Simulation summary

Task: estimate the PBEsol result for a Te-on-B substitution in hexagonal HfB2 (substitution level 1/16).
Answer: substitution energy 9.7 eV